Q: What does DFT-r2SCAN give for Ir6AgNi (#123)?
A: The volume of the unit cell is 113.8 Å³, the number of formula units Z is 1 and the volume per atom is 14.22 Å³.

Q: What does DFT (LDA) give for V3Mo5 (Im-3m)?
A: The volume of the unit cell (16 atoms) is 224.4 Å³.

Q: What does DFT-PBEsol give for BaPtTe (Cmcm)?
A: The volume of the unit cell (Z = 4) is 337.3 Å³ and the volume per atom is 28.11 Å³.

Task: estimate the DFT-r2SCAN result for AlCu3Ti (#63).
Answer: volume of the unit cell 259.6 Å³, number of atoms in the cell 20 and volume per atom 12.98 Å³

Task: estimate the DFT-r2SCAN result for VSi2O6 (#15).
Answer: volume of the unit cell 409.0 Å³ and number of atoms in the cell 36

Q: What does DFT-PBEsol give for AlSc2P3 (#187)?
A: The volume of the unit cell is 106.8 Å³ and the number of formula units Z is 1.

Q: What does r2SCAN+U give for VP2O7 (#14)?
A: The volume of the unit cell (Z = 4) is 510.0 Å³ and the volume per atom is 12.75 Å³.

Task: estimate the PET-MAD-S 1.6 (machine-learned potential) result for Si2CGe (#160).
Answer: volume of the unit cell (hexagonal axes) 364.5 Å³, number of formula units Z 6 and volume per atom 15.19 Å³

Q: What does DFT-PBE give for Tl2SbBr5 (#4)?
A: The volume of the unit cell (Z = 2) is 665.3 Å³ and the volume per atom is 41.58 Å³.

Task: estimate the rigid-ion Morse (force field) result for SnSiO4 (P2).
Answer: volume of the unit cell (18 atoms) 265.7 Å³ and volume per atom 14.76 Å³

Task: estimate the DFT (LDA) result for GeGaSbS4 (R3m).
Answer: volume of the unit cell (hexagonal axes, Z = 3) 413.1 Å³

Q: What does DFT-PBEsol give for Zr3SiS (#63)?
A: The volume of the unit cell (Z = 4) is 376.1 Å³.

Q: What does DFT-r2SCAN give for boron oxide (B2O3) (#145)?
A: The volume of the unit cell (60 atoms) is 441.0 Å³ and the volume per atom is 7.350 Å³.

Q: What does DFT-PBEsol give for WVZr4N6 (#12) (remark: not the ground state)?
A: The volume of the unit cell is 263.5 Å³ and the number of atoms in the cell is 24.

Q: What does DFT-r2SCAN give for Pd2Ta (#71)?
A: The volume of the unit cell is 93.21 Å³ and the number of formula units Z is 2.

Task: estimate the DFT-r2SCAN result for Rh3GaSe6 (#141).
Answer: volume of the unit cell (Z = 8) 1719 Å³

Task: estimate the HSE12 result for PtCd (#123).
Answer: volume of the unit cell 34.03 Å³ and number of atoms in the cell 2

Q: What does DFT-r2SCAN give for ZnCdS2 (#122)?
A: The volume of the unit cell is 356.3 Å³ and the number of formula units Z is 4.

Q: What does DFT-r2SCAN give for AlB4P3As2 (R3m)?
A: The volume of the unit cell (hexagonal axes, Z = 3) is 422.8 Å³.

Task: estimate the DFT-PBEsol result for Li7Pt (#225).
Answer: volume of the unit cell (32 atoms) 484.7 Å³

Task: estimate the DFT-r2SCAN result for LaSeF (R-3m).
Answer: volume of the unit cell (hexagonal axes, Z = 6) 453.3 Å³

Task: estimate the DFT-r2SCAN result for Zn3Tl2S4 (#115).
Answer: volume of the unit cell 204.4 Å³ and number of formula units Z 1

Task: estimate the r2SCAN0 result for barium yttrium oxide (BaY2O4) (#62).
Answer: volume of the unit cell 431.2 Å³ and number of atoms in the cell 28

Q: What does DFT (LDA) give for Cs2RbAs (#225)?
A: The volume of the unit cell is 598.1 Å³ and the number of atoms in the cell is 16.

Task: estimate the PET-OMat-S (machine-learned potential) result for AlNi6Hf (#123).
Answer: volume of the unit cell (Z = 1) 96.20 Å³ and volume per atom 12.03 Å³

Q: What does SOGGA11 give for In6CdZn2Y3 (#12)?
A: The volume of the unit cell (24 atoms) is 586.9 Å³ and the volume per atom is 24.45 Å³.

Q: What does PET-OMat-S (machine-learned potential) give for LaCdSi (P63/mmc)?
A: The volume of the unit cell is 149.9 Å³, the number of atoms in the cell is 6 and the volume per atom is 24.99 Å³.

Task: estimate the DFT-r2SCAN result for Zn5La4P (#63).
Answer: volume of the unit cell (40 atoms) 1019 Å³

Task: estimate the DFT-r2SCAN result for Pt6TaSb (#123).
Answer: volume of the unit cell (8 atoms) 130.2 Å³

Q: What does HSE06+D3(BJ) give for InBiSe2Te (Cm)?
A: The volume of the unit cell is 273.7 Å³ and the number of formula units Z is 2.

Task: estimate the DFT-PBE result for tungsten triselenide (WSe3) (#191).
Answer: volume of the unit cell 393.9 Å³, number of formula units Z 3 and volume per atom 32.82 Å³

Task: estimate the DFT-PBE result for Cs2TlGaI3F3 (R3m).
Answer: volume of the unit cell (hexagonal axes) 1093 Å³ and number of formula units Z 3